First-principles data

Task: estimate the DFT-PBEsol result for delafossite AgAlO2 (R-3m) (+0.8% biaxial strain in the (0001) plane).
Answer: lowest optical phonon at the zone centre (negative if imaginary) 99.91 cm⁻¹, mean lattice thermal conductivity at 300 K 39.28 W/(m K), lattice thermal conductivity across the c axis at 300 K 40.13 W/(m K), lattice thermal conductivity along the c axis at 300 K 37.59 W/(m K) and mean lattice thermal conductivity at 300 K with a single isotope of each element 39.72 W/(m K)

Q: What does PET-MAD-S 1.6 (machine-learned potential) give for CsNaAg2Se2 (P-3m1)?
A: The lowest optical phonon at the zone centre (negative if imaginary) is 45.12 cm⁻¹.

Task: estimate the hybrid DFT (HSE06) result for V2WRh (P4/mmm).
Answer: lowest optical phonon at the zone centre (negative if imaginary) 131.7 cm⁻¹

Task: estimate the DFT-PBEsol result for orthorhombic Zn3Ca2SrBa6 (#35) (+3% (001) biaxial strain, out-of-plane dimension fixed).
Answer: lowest optical phonon at the zone centre (negative if imaginary) 35.28 cm⁻¹

Q: What does DFT (r2SCAN) give for monoclinic Rb3BAs2 (#15) ([001], [010] shear strain component = +3.6%)?
A: The lowest optical phonon at the zone centre (negative if imaginary) is 42.52 cm⁻¹, the mean electronic relative permittivity is 4.202 and the long-wavelength refractive index (mean over directions) is 2.050.

Task: estimate the hybrid DFT (HSE06) result for trigonal ZrLiCsF6 (#149).
Answer: lowest optical phonon at the zone centre (negative if imaginary) 43.51 cm⁻¹

Q: What does hybrid DFT (HSE06) give for orthorhombic GeTi3C3Sn (#38)?
A: The lowest optical phonon at the zone centre (negative if imaginary) is 53.47 cm⁻¹.

Task: estimate the hybrid DFT (HSE06) result for L12 TiAl3 (Pm-3m).
Answer: lowest optical phonon at the zone centre (negative if imaginary) 268.5 cm⁻¹